Within DFT (PBEsol), 3C-AlN is found to have a density of 3.245 g/cm³, a mean distance to the nearest neighbour of 1.896 Å, a lattice constant a of 4.378 Å and a mean distance from the Al site to its 4 nearest neighbours of 1.896 Å. Experimentally, it has a = 4.38 Å (zincblende, metastable polytype). Experimentally, AlN (wurtzite, P63mc) has a density of 3.25 g/cm³ (300 K).